According to PBEsol+DMFT, Y2NiAl4Ge2 (space group I4/mmm) has an electronic heat capacity coefficient γ of 8.334 mJ/(mol K²).
At the PBEsol+DMFT level, Y3CoTe (space group P21/m) (+4.5% shear strain between [010] and [100]) shows an electronic heat capacity coefficient γ of 7.150 mJ/(mol K²).
According to PBEsol+DMFT, TmCo2Ge2 (space group I4/mmm) has an electronic heat capacity coefficient γ of 8.785 mJ/(mol K²).
According to PBEsol+DMFT, Pd8SbP2 (space group C2/m) has an electronic heat capacity coefficient γ of 9.21 mJ/(mol K²).
At the PBEsol+DMFT level, CoPt3Al12 (space group P4/mmm) (-2.25% biaxial strain in the (001) plane) shows an electronic heat capacity coefficient γ of 18.46 mJ/(mol K²).
According to PBEsol+DMFT, the (001) surface of CoAl12 (space group Im-3) (7.4 Å film) has an electronic heat capacity coefficient γ of 15.63 mJ/(mol K²).
At the PBEsol+DMFT level, Co3NiCu2 (space group P4mm) shows an electronic heat capacity coefficient γ of 65.40 mJ/(mol K²).
At the PBEsol+DMFT level, CoMo3 (space group Immm) (+0.5% uniaxial strain along [001]) shows an electronic heat capacity coefficient γ of 25.132 mJ/(mol K²).
At the PBEsol+DMFT level, Ba2RuZnO6 (space group Fm-3m) (remark: not the ground state) shows an electronic heat capacity coefficient γ of 49.23 mJ/(mol K²).
According to PBEsol+DMFT, CoInAgCu2 (space group Cmcm) has an electronic heat capacity coefficient γ of 45.000 mJ/(mol K²).
At the PBEsol+DMFT level, CrIr2 (space group C2/m) shows an electronic heat capacity coefficient γ of 9.708 mJ/(mol K²).
According to PBEsol+DMFT, Ba2NiBiO6 (space group I4/mmm) has an electronic heat capacity coefficient γ of 4.09 mJ/(mol K²).
At the PBEsol+DMFT level, the TaVN (11-20) surface (space group P3m1) (4.5 Å film) shows an electronic heat capacity coefficient γ of 4.770 mJ/(mol K²).
According to PBEsol+DMFT, YCo2As2 (space group I4/mmm) has an electronic heat capacity coefficient γ of 38.665 mJ/(mol K²).
At the PBEsol+DMFT level, 211 MAX phase Ti2AlC (-1% uniaxial strain along [0001]) shows an electronic heat capacity coefficient γ of 3.372 mJ/(mol K²). Experimentally, unstrained Ti2AlC (MAX phase, P63/mmc) has a Sommerfeld coefficient of 4.6 mJ/(mol K²) (low-temperature heat capacity).
At the PBEsol+DMFT level, tetragonal Fe2B (space group I4/mcm) shows an electronic heat capacity coefficient γ of 44.52 mJ/(mol K²). As measured, it has a Sommerfeld coefficient of 10.641 mJ/(mol K²).
According to PBEsol+DMFT, CrPt (space group P4/mmm) has an electronic heat capacity coefficient γ of 28.88 mJ/(mol K²).
At the PBEsol+DMFT level, BaLaCuS4 (space group I4mm) shows an electronic heat capacity coefficient γ of 4.942 mJ/(mol K²).
According to PBEsol+DMFT, Ni3PdGa8 (space group Pm-3m) has an electronic heat capacity coefficient γ of 11.44 mJ/(mol K²).
According to PBEsol+DMFT, the CoAgCu (0 0 1) surface (space group C2/m) (13.5 Å film) has an electronic heat capacity coefficient γ of 51.78 mJ/(mol K²).
According to PBEsol+DMFT, Y3Rh2NiIn3 (space group P-62m) has an electronic heat capacity coefficient γ of 11.988 mJ/(mol K²).
At the PBEsol+DMFT level, LuCo2In (space group Pmma) shows an electronic heat capacity coefficient γ of 55.64 mJ/(mol K²).
According to PBEsol+DMFT, NbSn3Se6Te2 (space group P3m1) has an electronic heat capacity coefficient γ of 22.38 mJ/(mol K²).
According to PBEsol+DMFT, LiNi2P2 (space group I4/mmm) (+4.5% biaxial strain in the (001) plane, other dimensions held) has an electronic heat capacity coefficient γ of 7.800 mJ/(mol K²).